Calculated properties

formula  symmetry  system  functional  remark  result
Fe2Co2PtNi  P4/mmm  -  HSEsol  -  DOS within ~0.2 eV of E_F 0.286 states/eV per atom; spin polarisation of the electronic states near the Fermi level -25.50 %; highest spin magnetic moment among all atomic sites 3.323 μ_B
Rb2CdSnTe4  I-42m  -  r²SCAN+rVV10  -  B/G 1.64; longitudinal acoustic velocity 2.63 km/s; transverse sound velocity 1.53 km/s; Debye sound velocity v_D 1.69 km/s; Debye characteristic temperature 153 K; κ_L,min 0.29 W/m·K
CaY6Se8  Fm-3m  -  r²SCAN+rVV10  -  shear modulus of elasticity 44.7 GPa; E-modulus 112 GPa; Poisson's coefficient ν 0.25; crystal density 5.32 g/cc; incompressibility K 74.1 GPa; universal anisotropy index A^U 1.3
Rb3Na2As4  C2/m  -  r²SCAN+rVV10  -  E_f -0.57 eV atom⁻¹
SrNi6Ga4  P-6m2  -  r²SCAN  -  average volume of strontium atoms by Bader partitioning 16.5 Å3; average volume of nickel atoms by Bader partitioning 13.6 Å3; average volume of gallium atoms by Bader partitioning 14.0 Å3
Al2InGa5As7Sb  Pm  +1% uniaxial strain along [001]  r²SCAN  -  longest Ga bond length in the first coordination shell 2.522 angstrom; mean ε_trans -0.193 %
Sc2GaTe  Cmcm  (010) surface  the study of adsorption in HSE06 (starting from r²SCAN's structures)  -  HSE06 ΔE_ads(O) 0.34 eV
BeCdGe2P4  I-4  P vacancy, in the growth that favours it most  r²SCAN with HSE06 band edges  further charges may be stable  E_form (E_F at midgap) 1.35 eV
GdFeNi4  P6/mmm  (10-10) face  r²SCAN  -  surface energy per unit area 2.02 J m-2
ScCuAl  Imma  -  r²SCAN  -  crystal density 4.64 g/cc; energy relative to competing phases 36 meV atom⁻¹; cohesion energy 4.29 eV atom⁻¹; DOS at E_F 0.77 per eV per atom
LiCaAs  P63/mmc  -  GW (G0W0 from HSE06)  -  calculated smallest direct gap 2.712 eV
YbAuZn  Pnma  -  r²SCAN  -  NN Au–Zn separation 2.63 angstrom; NN Yb–Au separation 3.01 angstrom